Calculated properties

DFT (r2SCAN) gives Cr8W (space group I4/mmm) a density of states at the Fermi energy including spin-orbit interaction of 0.16 per eV per atom and a cohesive energy with SOC of 3.87 eV/atom.
r2SCAN+U gives Au2NiO6Sc (space group C2/c) a density of states at the Fermi energy including spin-orbit interaction of 0.29 per eV per atom.
DFT (r2SCAN) gives HfN4Ta2 (space group Cmcm) a density of states at the Fermi energy including spin-orbit interaction of 0.36 per eV per atom and a cohesive energy with SOC of 7.18 eV/atom.
DFT (r2SCAN) gives NiPt2Zn3 (space group P4/mmm) a density of states at the Fermi energy including spin-orbit interaction of 0.24 per eV per atom and a cohesive energy with SOC of 3.68 eV/atom.
DFT (r2SCAN) gives GaPtSi (space group F-43m) a density of states at the Fermi energy including spin-orbit interaction of 0.29 per eV per atom.
DFT (r2SCAN) predicts that CuMg2Pt9 (space group P4/mmm) has a density of states at the Fermi energy including spin-orbit interaction of 0.83 per eV per atom and a cohesive energy with SOC of 4.91 eV/atom.
r2SCAN+rVV10 gives Ag2GeHgTe4 (space group I-4) a density of states at the Fermi energy including spin-orbit interaction of 0.008 per eV per atom.
r2SCAN+rVV10 gives As2TeZr (space group Pm) a density of states at the Fermi energy including spin-orbit interaction of 0.008 per eV per atom.
DFT (r2SCAN) predicts that GaIr3V2 (space group P4/mmm) has a density of states at the Fermi energy including spin-orbit interaction of 0.58 per eV per atom.
DFT (r2SCAN) predicts that CoMn2NPt (space group P4/mmm) has a density of states at the Fermi energy including spin-orbit interaction of 0.37 per eV per atom and a cohesive energy with SOC of 4.67 eV/atom.
DFT (r2SCAN) predicts that V5W7 (space group C2/m) has a density of states at the Fermi energy including spin-orbit interaction of 0.61 per eV per atom and a cohesive energy with SOC of 6.43 eV/atom.
DFT (r2SCAN) predicts that Co4SnTi3 (space group P4/mmm) has a density of states at the Fermi energy including spin-orbit interaction of 0.39 per eV per atom.